Calculated properties

compound, space group, functional, high-frequency relative permittivity, ε_ion, index of refraction, refractive index anisotropy (Δn), reflectivity below the band gap, electronic polarizability α_e [Å³ per formula unit]
CuCr4TiSe8, F-43m, r²SCAN+U and HSE06, 11.7, 4.40, 3.42, 0.000, 0.300, 55.5